DFT results

Task: estimate the r2SCAN meta-GGA result for Ba3Cu2Cd4Ge6 in I4/mmm, no. 139.
Answer: unit cell volume (30 atoms) 698.1 Å³

Q: What does MACE-MPA-0 (machine-learned potential) give for Sr2ScNbO6 in P4/mmm, no. 123?
A: The unit cell volume (Z = 1) is 138.2 Å³.

Q: What does DFT (PBEsol) give for Ba4Li3AgSb4 in Imm2, no. 44?
A: The unit cell volume is 732.8 Å³ and the number of atoms in the cell is 24.

Task: estimate the PET-OMat-S (machine-learned potential) result for magnesium telluride in F-43m, no. 216.
Answer: unit cell volume 276.3 Å³ and number of atoms in the cell 8

Task: estimate the HSE06 hybrid DFT result for NiMo5 in Cmmm, no. 65.
Answer: unit cell volume (Z = 2) 177.3 Å³

Q: What does r2SCAN meta-GGA give for Sc4FeAl3 in P4/mmm?
A: The unit cell volume (Z = 1) is 145.5 Å³.

Task: estimate the r2SCAN meta-GGA result for TiRuO4 in Cmmm.
Answer: unit cell volume (12 atoms) 127.0 Å³

Task: estimate the SevenNet-0 (machine-learned potential) result for CrMnP2 in Pmn2_1, no. 31.
Answer: unit cell volume 96.07 Å³ and number of formula units Z 2

Task: estimate the r2SCAN meta-GGA result for TaIrSi in Pnma.
Answer: unit cell volume 176.0 Å³, number of formula units Z 4 and volume per atom 14.67 Å³

Q: What does SOGGA give for Al5N3As2 in I4/mmm, no. 139?
A: The unit cell volume (20 atoms) is 257.4 Å³.

Q: What does r2SCAN meta-GGA give for Cs2SiF6 in Fm-3m?
A: The unit cell volume (Z = 4) is 696.8 Å³.

Q: What does SevenNet-l3i5 (machine-learned potential) give for NaLuPd6O8 in Pm-3?
A: The unit cell volume is 196.6 Å³ and the number of atoms in the cell is 16.

Task: estimate the r2SCAN meta-GGA result for BaMg6Tl2 in P4/mmm.
Answer: unit cell volume (Z = 1) 242.6 Å³ and volume per atom 26.96 Å³

Task: estimate the r2SCAN meta-GGA result for Ag2ZnSiO4 in C2/m, no. 12.
Answer: unit cell volume (16 atoms) 182.4 Å³

Task: estimate the r2SCAN0 result for calcium iridate in Cmcm, no. 63.
Answer: unit cell volume 222.2 Å³, number of atoms in the cell 20 and volume per atom 11.11 Å³

Q: What does PET-OMAD-S (machine-learned potential) give for Cd4SSe2Te in C2/m?
A: The unit cell volume is 366.4 Å³ and the number of formula units Z is 2.

Task: estimate the MACE-MPA-0 (machine-learned potential) result for ordered MgHf0.5Ti0.5O3 in P4/mmm, no. 123.
Answer: unit cell volume 124.1 Å³ and number of atoms in the cell 10

Q: What does PBE+D3(BJ)+U give for RbMg2AsS in I-4m2, no. 119?
A: The unit cell volume (Z = 2) is 298.8 Å³.

Q: What does r2SCAN meta-GGA give for Ce2Ni3Si5 in Ibam?
A: The unit cell volume (Z = 4) is 624.8 Å³ and the volume per atom is 15.62 Å³.

Task: estimate the MACE-MPA-0 (machine-learned potential) result for Ta2WSn in Ama2, no. 40.
Answer: unit cell volume 286.2 Å³ and number of formula units Z 4

Task: estimate the HSEsol+SOC result for SrMgAu2In2 in P-3m1, no. 164.
Answer: unit cell volume 140.9 Å³ and number of formula units Z 1

Task: estimate the DFT (PBEsol) result for cadmium nitride in P-3m1, no. 164.
Answer: unit cell volume 73.81 Å³ and number of atoms in the cell 5

Q: What does r2SCAN+rVV10 give for La8SiTe7 in Fm-3m, no. 225?
A: The unit cell volume is 2141 Å³ and the number of formula units Z is 4.

Task: estimate the PET-OMat-S (machine-learned potential) result for Co4VGe in Pmc21 (remark: doubtful: the cells may differ in a second way, such as a distortion that only some of them made, so their differences needn't come from the stated change).
Answer: unit cell volume 136.2 Å³ and number of formula units Z 2

Q: What does DFT (PBEsol) give for molybdenum diphosphide in C2/m, no. 12?
A: The unit cell volume is 171.9 Å³ and the number of formula units Z is 4.

Task: estimate the r2SCAN meta-GGA result for rock-salt KBr in Fm-3m.
Answer: unit cell volume 288.7 Å³, number of atoms in the cell 8 and volume per atom 36.08 Å³

Task: estimate the BEEF-vdW result for CaNb2Ir2 in I4/mmm.
Answer: unit cell volume 210.3 Å³ and number of atoms in the cell 10

Task: estimate the DFT (PBE) result for rock-salt LiCl in Fm-3m.
Answer: unit cell volume (8 atoms) 137.5 Å³

Task: estimate the r2SCAN meta-GGA result for NaRe3O9 in P-3m1.
Answer: unit cell volume (13 atoms) 161.5 Å³ and volume per atom 12.42 Å³

Q: What does HSE06+D3 give for sodium bismuth sulfide in Fdd2, no. 43?
A: The unit cell volume (32 atoms) is 719.0 Å³ and the volume per atom is 22.47 Å³.

Q: What does DFT (PBE) give for Cr2NbC3 in P-3m1, no. 164?
A: The unit cell volume (6 atoms) is 57.33 Å³ and the volume per atom is 9.556 Å³.

Q: What does PET-OMAD-S+D3(BJ) (machine-learned potential) give for beta-mercury sulfide?
A: The unit cell volume (Z = 4) is 196.6 Å³ and the volume per atom is 24.57 Å³.